Computed values

PET-OMAD-S (machine-learned potential) run on tetragonal TiMoC (I-4m2, #119) finished: volume of the unit cell = 150.7 Å³, number of formula units Z = 4
BEEF-vdW run on Sr2AlFeO6 (Fm-3m) (remark: not the ground state) finished: volume of the unit cell (40 atoms) = 448.6 Å³
DFT (LDA) run on D022 VAl3 finished: unit cell volume = 112.3 Å³, number of formula units Z = 2
DFT-r2SCAN run on orthorhombic Pd3B (Pnma, #62) finished: unit-cell volume (Z = 4) = 203.4 Å³
r2SCAN+rVV10 run on C20H18N2O6 (P-1) finished: volume of the conventional unit cell (Z = 1) = 406.6 Å³
DFT-r2SCAN run on monoclinic LiBi2IrO6 (P21/c, #14) finished: volume of the unit cell = 253.0 Å³, number of formula units Z = 2
PET-OMat-S (machine-learned potential) run on rhombohedral ordered GaP0.5Sb0.5 (R-3m, #166) finished: unit cell volume (hexagonal axes, 12 atoms) = 248.3 Å³
DFT-r2SCAN run on monoclinic GaBSb2 (C2/m, #12) finished: unit cell volume = 157.3 Å³, number of formula units Z = 2, volume per atom = 19.66 Å³
DFT (LDA) run on CsZn4P2As (P4/mmm) finished: cell volume V (Z = 1) = 166.0 Å³, volume per atom = 20.74 Å³
DFT-PBE run on wurtzite AlSb (P63mc) finished: conventional cell volume = 121.0 Å³, number of atoms in the cell = 4
PET-OMAD-S (machine-learned potential) run on trigonal ordered In0.5Ga0.5N (P3m1, #156) finished: unit cell volume (4 atoms) = 53.74 Å³
PET-OMat-S (machine-learned potential) run on tetragonal HfFeNiSi2 (I-4m2, #119) finished: conventional cell volume (10 atoms) = 134.8 Å³